Crystal; Space group; Functional; Remark; Result
Mg₂AgZn₃; R-3m; PET-MAD-S 1.6 (machine-learned potential); -; "volume of the conventional unit cell (hexagonal axes) 299.0 Å³; number of atoms in the cell 18"
Ge₂Sn₄Se₅Te; P3m1; PBEsol; -; volume of the conventional unit cell (Z = 1) 305.8 Å³
La2Y2Lu2O9; P3m1; r²SCAN; -; "volume of the conventional unit cell (15 atoms) 213.0 Å³; volume per atom 14.20 Å³"
LaIrPdGa₂; P4/nmm; PET-OMAD-S (machine-learned potential); doubtful: it relaxed to a cell whose proportions differ from the given one's by over 8%; volume of the conventional unit cell (Z = 2) 188.4 Å³
Pr2MgSn4; Pnma; PBEsol; -; volume of the conventional unit cell (28 atoms) 750.1 Å³
PtPdSi; I-4m2; PBEsol; -; "volume of the conventional unit cell 91.45 Å³; number of atoms in the cell 6"
Li4Se3S; P3m1; PBEsol; -; "volume of the conventional unit cell 144.1 Å³; number of formula units Z 1; volume per atom 18.01 Å³"
Sn₈As₆SeS; Immm; PBEsol; -; "volume of the conventional unit cell 756.0 Å³; number of formula units Z 2"
Ga₃Al₂BAs₆; P3m1; LDA; -; "volume of the conventional unit cell 250.4 Å³; number of formula units Z 1"
TiMoS₄; P-6m2; rev-vdW-DF2; -; volume of the conventional unit cell (6 atoms) 110.0 Å³
Li₂B₄O₇; I4₁cd; BLYP; -; volume of the conventional unit cell (104 atoms) 1033 Å³
Tl2AgSbCl6; P21/c; r2SCAN+rVV10; -; volume of the conventional unit cell (Z = 2) 552.4 Å³
Hg2AsCl; R3m; SevenNet-0 (machine-learned potential); -; "volume of the conventional unit cell (hexagonal axes) 380.8 Å³; number of formula units Z 3"
YRuRh; Imma; r²SCAN; -; "volume of the conventional unit cell 211.8 Å³; number of formula units Z 4"
ThTaN₃; Pm-3m; r²SCAN; -; "volume of the conventional unit cell 66.15 Å³; number of atoms in the cell 5; volume per atom 13.23 Å³"
InCuSb; F-43m; r²SCAN; -; volume of the conventional unit cell (12 atoms) 265.8 Å³
U₂N₃; P-3m1; PET-OMat-S (machine-learned potential); -; volume of the conventional unit cell (Z = 1) 67.94 Å³
Ag6In; C2/m; r²SCAN; -; "volume of the conventional unit cell 250.7 Å³; number of formula units Z 2; volume per atom 17.91 Å³"
HfRh4; I4/m; r²SCAN; -; "volume of the conventional unit cell 148.8 Å³; number of atoms in the cell 10"
Ca4Cu8SiGeAs6; I-42m; HSE03; -; "volume of the conventional unit cell 703.7 Å³; number of formula units Z 2"
SnSTe; P-3m1; r2SCAN+rVV10; -; volume of the conventional unit cell (Z = 2) 165.5 Å³
Ba₃InS₄Br; P-43m; r²SCAN; -; "volume of the conventional unit cell 315.4 Å³; number of formula units Z 1"
CsNaZrF₆; F-43m; r²SCAN; -; "volume of the conventional unit cell 675.7 Å³; number of atoms in the cell 36"
TiAl3-type TaGa₃; -; PBEsol; -; volume of the conventional unit cell (8 atoms) 123.2 Å³